Simulation summary

Compound; Space group; Functional; Density ρ [g/cm³]; Signed distance to the hull of all other phases (positive above) [meV/atom]
In3SnO6; R-3; HSE06; 6.90; 124